| crystal | theory | ΔE vs. initial structure [eV] |
|---|---|---|
| Si: silicon with 4 C added, structure 65c88c | PBEsol | -5.20 |